At the r2SCAN+rVV10 with HSE06 band edges level, Re(0001) on Ta2O5(100) (B-type pentoxide structure) shows an electron barrier of 1.18 eV. At the r2SCAN+rVV10 with HSE06 band edges level, P4/mmm TaRu(101) on F-43m GaP(110) (remark: this method failed a lab check: a barrier's change between two metals on one substrate) shows an electron barrier of 0.81 eV and a hole barrier of 1.40 eV. According to r2SCAN with HSE06 band edges, Y on a BAs(110) substrate (remark: this method failed a lab check: a barrier's change between two contacts on one III–V crystal; this method failed a lab check: a barrier's change between two nitrides or other such compounds on Si or Ge) has an electron barrier of 1.52 eV and a hole barrier of 0.24 eV. At the r2SCAN+rVV10 with HSE06 band edges level, a hexagonal NbSe2(0001) contact to tetragonal Na2HgO2(110) (remark: this method failed a lab check: a barrier's change between two metals on one substrate) shows an electron barrier of 1.95 eV and a hole barrier of 0.839 eV. According to r2SCAN with HSE06 band edges, Mo3Ge on a Si(111) substrate has an electron barrier of 0.354 eV and a hole barrier of 0.765 eV. According to r2SCAN with HSE06 band edges, LaIr2 on diamond(001) (remark: this method failed its lab check) has an electron barrier of 4.03 eV and a hole barrier of 1.27 eV. At the r2SCAN+rVV10 with HSE06 band edges level, a hexagonal Hf(0001) contact to perovskite GdScO3(110) (remark: this method failed a lab check: a barrier's change between two metals on one substrate; 4f levels left out) shows an electron barrier of 1.97 eV and a hole barrier of 4.31 eV. At the r2SCAN with HSE06 band edges level, Zr on CdTe(110) (remark: this method failed a lab check: a barrier's change between two contacts on one III–V crystal; this method failed a lab check: a barrier's change between two nitrides or other such compounds on Si or Ge) shows an electron barrier of -0.0396 eV and a hole barrier of 1.28 eV. At the r2SCAN with HSE06 band edges level, Ti3SiC2 on ZnO(10-10) (remark: this method failed its lab check) shows an electron barrier of -0.02 eV and a hole barrier of 2.52 eV. At the r2SCAN with HSE06 band edges level, Mg2Au on a 4H-SiC(0001) substrate (remark: this method failed its lab check) shows an electron barrier of 1.19 eV and a hole barrier of 1.95 eV. At the r2SCAN with HSE06 band edges level, Al on an InAs(110) substrate (remark: this method failed a lab check: a barrier's change between two contacts on one III–V crystal; this method failed a lab check: a barrier's change between two nitrides or other such compounds on Si or Ge) shows an electron barrier of -0.486 eV and a hole barrier of 0.735 eV. Measurements on Al on InAs find a Schottky barrier for holes of 0.38 eV ((110) face, 80 K, p-type, atomically clean or etched surface). According to r2SCAN+rVV10 with HSE06 band edges, a monoclinic Ti8Se3(001) contact to cubic AlP(110) (remark: this method failed a lab check: a barrier's change between two metals on one substrate) has an electron barrier of 0.67 eV and a hole barrier of 1.60 eV. At the r2SCAN with HSE06 band edges level, NbCr2 on Si(111) (remark: this method failed its lab check) shows an electron barrier of 0.41 eV and a hole barrier of 0.71 eV. According to DFT-r2SCAN, Al substituting for Si at the WSi2(110)/Si(111) interface (1.95×10¹⁴ per cm²) (remark: an idealized interface; this method failed its lab check) has an electron barrier of 0.46 eV and a hole barrier of 0.32 eV. At the r2SCAN with HSE06 band edges level, PtSi on an AlGaSb2(110) substrate (remark: this method failed a lab check: a barrier's change between two contacts on one III–V crystal; this method failed a lab check: a barrier's change between two nitrides or other such compounds on Si or Ge) shows an electron barrier of 0.43 eV and a hole barrier of 0.42 eV. According to r2SCAN with hybrid band edges, a 1L-MoS2 channel with an a-Y0.6Hf0.4O1.7 dielectric (remark: a learned potential made the glass; this method failed its lab check) has an electron barrier of 3.19 eV and a hole barrier of 0.718 eV. According to r2SCAN+rVV10 with HSE06 band edges, a marcasite-type NiSb2(101) contact to cubic GaSb(110) (remark: this method failed a lab check: a barrier's change between two metals on one substrate) has an electron barrier of 0.551 eV and a hole barrier of 0.0634 eV. At the r2SCAN+rVV10 with HSE06 band edges level, Ir(111) on SnO2(110) shows an electron barrier of 0.258 eV. At the r2SCAN+rVV10 with HSE06 band edges level, 1L-phosphorene on a V(110) electrode (remark: the sheet didn't stay whole; this method failed a lab check: a barrier's change between two contacts, against spectra) shows an electron barrier of 0.803 eV and a hole barrier of 0.715 eV. According to r2SCAN+rVV10 with HSE06 band edges, an orthorhombic CuTe(001) contact to orthorhombic AlInN2(010) [wurtzite (10-10)] (remark: this method failed a lab check: a barrier's change between two metals on one substrate) has an electron barrier of 1.35 eV and a hole barrier of 1.17 eV. According to r2SCAN+rVV10 with HSE06 band edges, monolayer MoTe2 on VSe2 (remark: this method failed a lab check: a barrier's change between two contacts, against spectra) has an electron barrier of 1.19 eV and a hole barrier of 0.189 eV. According to r2SCAN with HSE06 band edges, Ru on GaAs(110) (remark: this method failed a lab check: a barrier's change between two contacts on one III–V crystal; this method failed a lab check: a barrier's change between two nitrides or other such compounds on Si or Ge) has an electron barrier of 0.336 eV and a hole barrier of 0.890 eV. In experiments on Ru on GaAs, the Schottky barrier for electrons is 0.9 eV (n-type, electron beam evaporated metal, I-V). At the r2SCAN+rVV10 with HSE06 band edges level, 1L-phosphorene on a Sb(0001) electrode (remark: this method failed a lab check: a barrier's change between two contacts, against spectra) shows an electron barrier of 0.551 eV and a hole barrier of 0.966 eV. At the r2SCAN+rVV10 with HSE06 band edges level, CuZn(110) on La2O3(0001) (A-type sesquioxide structure) shows an electron barrier of 2.51 eV. At the r2SCAN with HSE06 band edges level, Eu on an AlGaSb2(001) substrate (remark: this method failed a lab check: a barrier's change between two contacts on one III–V crystal; this method failed a lab check: a barrier's change between two nitrides or other such compounds on Si or Ge) shows an electron barrier of -0.01 eV and a hole barrier of 0.86 eV. At the r2SCAN+rVV10 with HSE06 band edges level, 1L-WS2 on a TiSe2 electrode (remark: this method failed a lab check: a barrier's change between two contacts, against spectra) shows an electron barrier of 1.587 eV and a hole barrier of 0.479 eV. According to r2SCAN with hybrid band edges, a 1L-MoSe2 channel with an a-Y0.7Hf0.3O1.65 dielectric (remark: a learned potential made the glass; this method failed its lab check) has an electron barrier of 2.938 eV and a hole barrier of 1.156 eV. At the r2SCAN+rVV10 with HSE06 band edges level, Pnma Ir3Si4(100) on C2/c Ta2O5(100) (remark: this method failed a lab check: a barrier's change between two metals on one substrate) shows an electron barrier of 0.467 eV and a hole barrier of 4.22 eV. At the r2SCAN+rVV10 with HSE06 band edges level, P63/mcm Sc5Si3(10-10) on Pm-3m SrTiO3(100) (remark: this method failed a lab check: a barrier's change between two metals on one substrate) shows an electron barrier of 0.04 eV and a hole barrier of 3.30 eV. According to r2SCAN with HSE06 band edges, ZrZn2 on CdTe(001) (remark: this method failed its lab check) has an electron barrier of 0.21 eV and a hole barrier of 1.04 eV. According to r2SCAN+rVV10 with HSE06 band edges, Cmcm NiB(110) on Fm-3m BaO(100) (remark: this method failed a lab check: a barrier's change between two metals on one substrate) has an electron barrier of 1.10 eV and a hole barrier of 2.13 eV. At the r2SCAN+rVV10 with HSE06 band edges level, a monoclinic HfTe3(001) contact to monoclinic Ga2O3(100) (remark: this method failed a lab check: a barrier's change between two metals on one substrate) shows an electron barrier of 1.12 eV and a hole barrier of 3.04 eV.